We ran r2SCAN meta-GGA on ZrTiGeSi3 (space group Pmma) and found that its density is 5.17 g/cm³, its energy above competing phases is 35 meV/atom, its cohesive energy is 5.27 eV/atom and its states at Fermi level is 0.25 per eV per atom.
We ran DFT (PBEsol) on Sb₇O₅F₁₁ (space group C2, monoclinic) (at 2.5 GPa) and found that its lattice constant a is 13.50 Å, its lattice constant b is 5.301 Å, its lattice constant c is 8.888 Å, its density is 6.009 g/cm³, its mean distance to the nearest neighbour is 2.095 Å and its shortest distance from O to its first shell of neighbours is 2.045 Å.
When Y₁₂MgCo₅(101) (space group Immm, orthorhombic) is calculated with r2SCAN meta-GGA, the surface energy is 1.11 J/m2.
When InAlSb₂ (space group I4̄2d, tetragonal) is calculated with r²SCAN+rVV10, the density is 5.05 g/cm³, the energy above competing phases is -2 meV/atom and the cohesive energy is 3.22 eV/atom.
We ran r²SCAN+rVV10 on NaLiSn₂I₆ (space group R3, rhombohedral) and found that its nearest neighbours (Li–I) is 2.97 Å, its nearest neighbours (Na–I) is 3.11 Å and its nearest neighbours (Sn–I) is 3.13 Å.
When a neutral vacancy on the B sublattice in Ag₂AlBS₄ (space group I4̄, tetragonal) (B-rich) is calculated with r2SCAN meta-GGA, the unrelaxed formation energy is 4.20 eV and the change of net moment is 1 μB.
When free carriers (electrons) in plumboselite (Pb₃O₂(SeO₃)) is calculated with r²SCAN + spin-orbit coupling, the highest power factor over relaxation time (with a coefficient of at least 100 microvolt per K, 300 K) is 6.8 ×10¹⁰ W/(m K² s).
We ran r2SCAN meta-GGA on Rb₂AgGaF₆ (space group Fm3̄m, cubic) and found that its nearest neighbours (Ga–F) is 1.90 Å, its nearest neighbours (Ag–F) is 2.40 Å and its nearest neighbours (Rb–F) is 3.05 Å.
When Ba₂Mg₄ZnGa₃ (space group P4̄m2, tetragonal) is calculated with r2SCAN meta-GGA, the field gradient Vzz (Ba) is 3.46 ×10²¹ V/m², the field gradient's asymmetry (Ba) is 0.21, the quadrupole coupling size (Ba) is 19.8 MHz and the highest NQR line (Ba) is 9.96 MHz.
We ran r²SCAN+rVV10 on C₂₂H₂₆Br₂N₂O₂ (space group P1̄, triclinic) and found that its nearest neighbours (H–O) is 1.02 Å, its nearest neighbours (C–H) is 1.08 Å, its nearest neighbours (C–N) is 1.28 Å, its nearest neighbours (C–O) is 1.34 Å, its nearest neighbours (C–C) is 1.38 Å and its nearest neighbours (C–Br) is 1.91 Å.
When CoZn (space group Pmma) is calculated with r2SCAN meta-GGA, the nearest neighbours (Co–Co) is 2.48 Å and the nearest neighbours (Zn–Zn) is 2.51 Å.
We ran r2SCAN meta-GGA on DyFeGe₂ (space group P2₁/m, monoclinic) and found that its elastic constant (C44) is 44.7 GPa, its elastic constant (C55) is 44.8 GPa, its elastic constant (C66) is 35.3 GPa, its elastic constant (C15) is -12.4 GPa, its elastic constant (C25) is 7.4 GPa and its elastic constant (C35) is -20.7 GPa.
We ran r²SCAN+rVV10 on Ag2RuBr4F2 (space group C2/m) and found that its electrons per atom (filled shells, F 2p) is 5.5 and its band centre from the valence band top (filled shells, F 2p) is -4.45 eV.
When cubic V₃Si (+0.8% [111] uniaxial strain) is calculated with rMS-RPBEl, the density of states within about 0.2 eV of the Fermi level is 1.444 states/eV per atom, the energy relative to the unstrained cell is -0.729 meV/atom and the uniaxial stress, positive in tension is -0.270 GPa.
When Fe₆₇Ta₅Si₁₂B₁₆ amorphous alloy is calculated with r2SCAN meta-GGA (remark: a learned potential made the glass), the density is 7.75 g/cm³.
We ran r²SCAN+rVV10 on Si₂CN₄ (100) [Aea2] covered by Hf (0001) [P6₃/mmc] (remark: this method failed a lab check: work of separation) and found that its work of separation is 2.45 J/m².